Within r2SCAN+rVV10, a-Sb–Se (58 at.% Sb and 42 at.% Se) (remark: a learned potential made the glass) is found to have a cv (harmonic, 100 K) of 0.191 J/(g K), a cv (harmonic, 150 K) of 0.215 J/(g K), a cv (harmonic, 200 K) of 0.225 J/(g K), a cv (harmonic, 250 K) of 0.230 J/(g K), a cv (harmonic, 300 K) of 0.233 J/(g K) and a cv (harmonic, 400 K) of 0.236 J/(g K).
Within r2SCAN+rVV10, a-C:H (44 at.% H, density 1.779 g/cm³) (remark: a learned potential made the glass) is found to have a cv (harmonic, 100 K) of 0.247 J/(g K), a cv (harmonic, 150 K) of 0.435 J/(g K), a cv (harmonic, 200 K) of 0.628 J/(g K), a cv (harmonic, 250 K) of 0.827 J/(g K), a cv (harmonic, 300 K) of 1.03 J/(g K) and a cv (harmonic, 400 K) of 1.41 J/(g K).
Within r2SCAN+rVV10, amorphous As25Ge7Sb6Te62 (remark: a learned potential made the glass) is found to have a cv (harmonic, 500 K) of 0.224 J/(g K) and a cv (harmonic, 600 K) of 0.224 J/(g K).
amorphous Si69La21Al10 oxynitride with 50% N was studied in r2SCAN+rVV10 (remark: a learned potential made the glass), where its cv (harmonic, 100 K) equals 0.182 J/(g K), its cv (harmonic, 150 K) equals 0.288 J/(g K), its cv (harmonic, 200 K) equals 0.380 J/(g K), its cv (harmonic, 250 K) equals 0.458 J/(g K), its cv (harmonic, 300 K) equals 0.522 J/(g K) and its cv (harmonic, 400 K) equals 0.616 J/(g K).
Within r2SCAN+rVV10, a-Ge–As–Sb–Se (21 at.% Ge, 19 at.% As, 22 at.% Sb and 38 at.% Se) (remark: a learned potential made the glass) is found to have a cv (harmonic, 100 K) of 0.207 J/(g K), a cv (harmonic, 150 K) of 0.244 J/(g K), a cv (harmonic, 200 K) of 0.262 J/(g K), a cv (harmonic, 250 K) of 0.271 J/(g K), a cv (harmonic, 300 K) of 0.276 J/(g K) and a cv (harmonic, 400 K) of 0.282 J/(g K).
a-ZrTaN (atomic ratio Zr:Ta:N = 50:10:40) was studied in DFT (r2SCAN) (remark: a learned potential made the glass; some cells are partly ordered), where its cv (harmonic, 100 K) equals 0.150 J/(g K), its cv (harmonic, 150 K) equals 0.211 J/(g K), its cv (harmonic, 200 K) equals 0.252 J/(g K), its cv (harmonic, 250 K) equals 0.280 J/(g K), its cv (harmonic, 300 K) equals 0.299 J/(g K) and its cv (harmonic, 400 K) equals 0.322 J/(g K).
Within r2SCAN+rVV10, amorphous Hf54La46 oxide (remark: a learned potential made the glass) is found to have a cv (harmonic, 500 K) of 0.335 J/(g K) and a cv (harmonic, 600 K) of 0.344 J/(g K).
Within r2SCAN+rVV10, a-B–N (73 at.% B and 27 at.% N, density 2.450 g/cm³) (remark: a learned potential made the glass) is found to have a cv (harmonic, 500 K) of 1.50 J/(g K) and a cv (harmonic, 600 K) of 1.65 J/(g K).
Within r2SCAN+rVV10, a-Ba-Al-Si-B-O-N (cation ratio Ba:Al:Si:B = 39:33:18:10, N/(N+O) = 0.34) (remark: a learned potential made the glass) is found to have a cv (harmonic, 100 K) of 0.201 J/(g K), a cv (harmonic, 150 K) of 0.281 J/(g K), a cv (harmonic, 200 K) of 0.346 J/(g K), a cv (harmonic, 250 K) of 0.397 J/(g K), a cv (harmonic, 300 K) of 0.438 J/(g K) and a cv (harmonic, 400 K) of 0.496 J/(g K).
a-SiSnGaInOx (Si:Sn:Ga:In = 30:27:23:20) was studied in r2SCAN+rVV10 (remark: a learned potential made the glass), where its cv (harmonic, 100 K) equals 0.185 J/(g K), its cv (harmonic, 150 K) equals 0.277 J/(g K), its cv (harmonic, 200 K) equals 0.350 J/(g K), its cv (harmonic, 250 K) equals 0.407 J/(g K), its cv (harmonic, 300 K) equals 0.451 J/(g K) and its cv (harmonic, 400 K) equals 0.512 J/(g K).
Within r2SCAN+rVV10, amorphous Ta59Al18Zr18Si5 oxide (remark: a learned potential made the glass) is found to have a cv (harmonic, 500 K) of 0.422 J/(g K) and a cv (harmonic, 600 K) of 0.439 J/(g K).
Within DFT (r2SCAN), Fe–Ta–W metallic glass (76 at.% Fe, 13 at.% Ta and 11 at.% W) (remark: a learned potential made the glass) is found to have a cv (harmonic, 500 K) of 0.283 J/(g K) and a cv (harmonic, 600 K) of 0.285 J/(g K).